{"compound": "silver cadmium tin sulfide Ag2CdSnS4", "space_group": "Pc", "system": "strontium dopant on a silver site (SrAg), 2a site (0, 0.16, 0), most favorable growth conditions for the defect", "method": "r2SCAN+rVV10 with HSE06 band edges", "ΔE_f(q = +1) with the Fermi energy at the VBM [eV]": 0.01, "ΔE_f(q = 0) with the Fermi energy at the VBM [eV]": 1.57, "ΔE_f(q = -1) with the Fermi energy at the VBM [eV]": 3.45}
{"compound": "spinel MgSc2S4(110)/cubic PbSe(110) stack", "method": "r2SCAN+rVV10", "work of separation W_sep [J/m2]": 0.69, "shortest interfacial contact distance [Å]": 2.63, "interface dipole potential [eV]": 0.34}
{"compound": "francium gallium bismuth oxide Fr2Ga2Bi2O", "space_group": "C2/m", "method": "PET-MAD-S 1.6 (machine-learned potential)", "remark": "without LO-TO splitting", "maximum zone-center phonon frequency (no LO-TO splitting) [cm-1]": 597}
{"compound": "CoAl(110) on ReB2(11−20) (rhenium diboride type)", "method": "r2SCAN+rVV10", "work of separation W_sep [J/m2]": 4.47, "interfacial work of adhesion (bounded above by 2γ of the metal) [J/m2]": 4.47, "contact angle (CA) [degrees]": 48, "interlayer distance at the interface [Å]": 1.81}
{"compound": "rubidium yttrium oxide RbYO2", "space_group": "R-3m", "system": "oxygen vacancy (VO)", "method": "HSE06", "remark": "further charges may be stable", "(+2/+1) double donor level above the valence band [eV]": 2.68, "(+2/+1) double donor level below the conduction band [eV]": 2.48, "(+1/0) donor level above the valence band [eV]": 4.16, "(+1/0) donor level below the conduction band [eV]": 1.01}
{"compound": "intermetallic TaAl", "space_group": "Cmmm", "method": "MS1", "calculated bandgap [eV]": 0.00, "experimental value": "TaAl (phase not stated): band gap = 0 eV (metallic, no gap)"}
{"compound": "glassy 66.7In2O3·33.3HfO2", "method": "r2SCAN+rVV10", "remark": "a learned potential made the glass; this method failed its lab check; its conductivities tend to be low", "thermal conductivity (Allen-Feldman, 100 K) [W/m-K]": 0.432, "thermal conductivity (Allen-Feldman, 150 K) [W/m-K]": 0.571, "thermal conductivity (Allen-Feldman, 200 K) [W/m-K]": 0.670, "thermal conductivity (Allen-Feldman, 250 K) [W/m-K]": 0.737, "thermal conductivity (Allen-Feldman, 400 K) [W/m-K]": 0.840, "thermal conductivity (Allen-Feldman, 500 K) [W/m-K]": 0.870}
{"compound": "CaRh4Si2", "space_group": "P42/mnm", "method": "r2SCAN", "density of electronic states at ε_F [per eV per atom]": 0.79}
{"compound": "amorphous B2O3 on GaN", "method": "r2SCAN with hybrid band edges", "remark": "a learned potential made the glass; this method failed a lab check: barrier for electrons", "electron barrier height [eV]": 4.69}
{"compound": "MnFeBr4", "space_group": "R-3m", "system": "Cl substituting for Br (next to 3 Mn), 1 in 16", "method": "SevenNet-l3i5 (machine-learned potential)", "remark": "doubtful: it includes the strain energy of another functional's geometry", "ΔE_sub [eV]": -0.36}
{"compound": "nickel nitride Ni2N", "space_group": "P4/mmm", "method": "r2SCAN", "calculated bandgap [eV]": 0.00}
{"compound": "intermetallic Sc2InSn3", "space_group": "I4_1/amd", "method": "r2SCAN", "hyperbolic window width [eV]": 0.00, "average interband contribution to Im(ε) in the 800–2500 nm range": 49}